Computed values

Calculations on La-site Zr in langasite-type La3Ga5SnO14 (growth conditions giving the lowest defect formation energy) with r²SCAN with HSE06 band edges (remark: By its imaginary polar vibration the perfect crystal would distort at 0 K, and these numbers are for the undistorted form) yield a midgap formation energy of 0.91 eV.